| Formula | Symmetry | System | Method | Remark | Result |
|---|---|---|---|---|---|
| CoSb2-type iridium pernitride | - | - | DFT-r2SCAN | - | harmonic average of the effective mass of holes over crystal directions 0.387 m_e |
| Br1 Cd1 Cl3 K2 | Cm | - | DFT-r2SCAN | doubtful | harmonic average of the effective mass of holes over crystal directions 1.535 m_e |
| Zn5S2SeTe2 | R3m | - | DFT-PBEsol | - | harmonic average of the effective mass of holes over crystal directions 0.228 m_e; Hill shear modulus 27.57 GPa; isotropic Young's modulus in the Voigt–Reuss–Hill (VRH) scheme 71.88 GPa; elastic modulus C11 99.41 GPa; elastic modulus C12 43.95 GPa |
| O8 P2 Rb1 Ta1 | C2/m | +1.5% uniaxial strain along [001] | EV93 | doubtful | harmonic average of the effective mass of holes over crystal directions 3.867 m_e |
| Al4 As3 P1 | P-4m2 | - | rSCAN | - | harmonic average of the effective mass of holes over crystal directions 0.287 m_e |
| Be1 Cd3 S1 Te3 | R3m | - | TM | - | harmonic average of the effective mass of holes over crystal directions 0.255 m_e |
| Mg2Nb2O7 | C2/m | - | DFT-r2SCAN | - | harmonic average of the effective mass of holes over crystal directions 1.514 m_e |
| magnesium iron hydride | Fm-3m | at 20 GPa | DFT-PBEsol | doubtful | harmonic average of the effective mass of holes over crystal directions 7.285 m_e |